Calculated properties

r2SCAN+U run on Er2CuGe4O12 (P-1) finished: θCW without 4f moments = -0.65 K